Computed values

Crystal & Symmetry & Functional & Field gradient Vzz (La) [×10²¹ V/m²] & Field gradient's asymmetry (La) & Quadrupole coupling size (La) [MHz] & Highest NQR line (La) [MHz] & Field gradient Vzz (Zn) [×10²¹ V/m²] & Field gradient's asymmetry (Zn) \\
\hline
trigonal La2Cu4ZnSn & P-3m1, No. 164 & r²SCAN & -1.14 & 0.00 & 5.68 & 1.22 & 10.6 & 0.00 \\